Calculated properties

crystal & functional & total magnetic moment [μB per formula unit] \\
\hline
hibonite (CaAl$_{12}$O$_{19}$) & r2SCAN0 & 0.00 \\